First-principles data

Task: estimate the r²SCAN result for BaPd2Si2 (C2/m, no. 12).
Answer: unit cell volume 225.9 Å³ and number of formula units Z 2